Ta4Ir5P5 (I-4) (at 4 GPa) was studied in GLLB-SC, where its theoretical band-gap energy equals 1.57 eV.
Ca7H12Br2 (P-6) was studied in r2SCAN, where its electronic band gap at the r2SCAN level without SOC equals 4.09 eV.
Within r2SCAN, BaSr2Ga2Ge2 (Immm) is found to have a density of electronic states at εF of 0.27 per eV per atom.
Within r2SCAN, La2PdCuSi2 (P-6m2) (remark: metallic, and in good metals electrons carry most of the heat) is found to have a B/G of 2.18, a longitudinal elastic wave velocity (vl) of 4.82 km/s, a transverse sound velocity of 2.57 km/s, a Debye-averaged speed of sound of 2.87 km/s, a Debye temperature θD of 305 K and a κL,min of 0.70 W/m·K.
V5GeSi2 (I4/mcm) was studied in r2SCAN, where its formation enthalpy equals -0.53 eV/atom.
Within r2SCAN, a random alloy of YMo0.75Mn0.25B4 (Pbam) is found to have a mean separation between nearest-neighbor molybdenum atoms of 2.48 Å, an avg. NN spacing (Mo–Mn) of 2.48 Å, an avg. NN spacing (Mo–B) of 2.36 Å and an avg. NN spacing (Mn–B) of 2.33 Å.
Within r2SCAN with HSE06 band edges, S_i in NaBS2 (R-3c) (in the growth that favours it most) is found to have a formation energy (charge +2, Fermi level at VBM) of -0.04 eV, a formation energy (charge +1, Fermi level at VBM) of 0.30 eV, a formation energy (charge 0, Fermi level at VBM) of 0.84 eV and a formation energy (charge -2, Fermi level at VBM) of 4.80 eV.
Within SevenNet-l3i5 (machine-learned potential), SrSnP2O8 (P-3) is found to have a lowest Γ-point phonon frequency excluding acoustic modes (imaginary reported as negative) of 38.89 cm^-1.